Computed values

Calculations on Sn2CdI6 (C2/m, no. 12) with r²SCAN+rVV10 yield a total spin moment per formula unit of 0.00 μB. With r2SCAN meta-GGA, we obtain for Ni3Gd4C5 (C2/m, no. 12) a total spin moment per formula unit of 0.00 μB. With r²SCAN+U, we obtain for BaNi2TiO6 (C2/m) a total spin moment per formula unit of 0.5 μB. Calculations on BiSr3N (Pm-3m, no. 221) with HSE06 hybrid DFT yield a total spin moment per formula unit of 0.00 μB. With r2SCAN meta-GGA, we obtain for Au5Ca (F-43m, no. 216) a total spin moment per formula unit of 0.00 μB. With DFT (PBE), we obtain for AuPt2Hf2 (P4/mbm, no. 127) a total spin moment per formula unit of 0.00 μB. With DFT-LDA, we obtain for YDy (P-6m2, no. 187) (remark: another spin order may be lower) a total spin moment per formula unit of 4.64 μB. Calculations on OsNb3 (P4/mmm, no. 123) with r2SCAN meta-GGA yield a total spin moment per formula unit of 0.00 μB. Calculations on half-Heusler CoHfSb (F-43m, no. 216) with optB86b-vdW yield a total spin moment per formula unit of 0.00 μB. With r2SCAN meta-GGA, we obtain for L10 MnPt (remark: not the ground state) a total spin moment per formula unit of 4.55 μB. With r2SCAN meta-GGA, we obtain for YCa2Te3 (P-3m1, no. 164) a total spin moment per formula unit of 0.00 μB. Calculations on AlNa2KH6 (R3, no. 146) with DFT (PBEsol) yield a total spin moment per formula unit of 0.00 μB. With r2SCAN meta-GGA, we obtain for Pd7CuS8 (Pm, no. 6) a total spin moment per formula unit of 0.00 μB. Calculations on Be4B6O12S (R3c, no. 161) with r2SCAN meta-GGA yield a total spin moment per formula unit of 0.00 μB. Calculations on AlBeAgTe3 (Cm, no. 8) with r²SCAN+rVV10 yield a total spin moment per formula unit of 0.00 μB. With r2SCAN meta-GGA, we obtain for In2AuDy (Cmcm, no. 63) (remark: 4f moments left out) a total spin moment per formula unit of 0.00 μB.